Calculated properties

crystal  space group  method  remark  E_mix (ref. Sn3SeTe2 and Sn3SeS2, both Immm) [meV atom⁻¹]
Sn6Se2TeS3  C2  r2SCAN+SOC  doubtful: the cell and its end members may not have kept one structure  3.911